Simulation summary

crystal	space group	method	result
LiTCB	No. 215	r²SCAN	volume of the conventional unit cell 164.9 Å³; number of formula units Z 1
Mg₂SSe	No. 156	GGA-PBE	volume of the conventional unit cell 99.61 Å³; number of formula units Z 1
Pd₃Pt₃Y₂	No. 47	GGA-PBEsol	volume of the conventional unit cell 133.7 Å³; number of atoms in the cell 8; volume per atom 16.71 Å³
Ba2CaScTi2O9	P-3m1	GGA-PBEsol	volume of the conventional unit cell 191.2 Å³; number of formula units Z 1; volume per atom 12.75 Å³
CoScP	No. 62	r²SCAN	volume of the conventional unit cell (12 atoms) 161.9 Å³
Fr2CaZnI6	P-3m1	PET-MAD-S 1.6 (machine-learned potential)	volume of the conventional unit cell 435.0 Å³; number of formula units Z 1; volume per atom 43.50 Å³
Sc2InAl2	Cmmm	r²SCAN	volume of the conventional unit cell 198.2 Å³; number of formula units Z 2; volume per atom 19.82 Å³
pyrochlore Ir₂La₂O₇	-	r²SCAN	volume of the conventional unit cell (88 atoms) 1156 Å³
cubic titanium(IV) oxide	No. 225	GGA-PBE	volume of the conventional unit cell (12 atoms) 112.4 Å³
Mo2Pb3Sb	Fmm2	SOGGA11	volume of the conventional unit cell (Z = 4) 537.7 Å³
Al₂CuTi	No. 123	SevenNet-0 (machine-learned potential)	volume of the conventional unit cell 59.47 Å³; number of atoms in the cell 4
Heusler AlMnPd₂	No. 225	r²SCAN	volume of the conventional unit cell (Z = 4) 232.6 Å³; volume per atom 14.54 Å³
C14 TiCr2	P63/mmc	GGA-PBE	volume of the conventional unit cell 161.2 Å³; number of formula units Z 4; volume per atom 13.44 Å³
MnGa2S4	I-4	r²SCAN	volume of the conventional unit cell 306.5 Å³; number of atoms in the cell 14; volume per atom 21.89 Å³
ZnCdO₂	No. 187	GGA-PBE	volume of the conventional unit cell (4 atoms) 56.38 Å³
PdIr₂Ti₃	No. 123	GGA-PBEsol	volume of the conventional unit cell 88.75 Å³; number of atoms in the cell 6; volume per atom 14.79 Å³